ZrP2O7 (space group Pnnm), (001) surface, 8.2 Å film
functional: HSE03
computed bandgap: 3.07 eV